DFT results

We ran hybrid DFT (HSE06) on interstitial Ca in amorphous HfO2 (remark: this method failed its lab check; a learned potential made the glass; the carrier often lies away from the defect) and found that its σ[ε(+2/+1)] over sites, level referenced to the VBM is 0.25 eV and its σ[ε(+1/0)] over sites, level referenced to the VBM is 0.26 eV.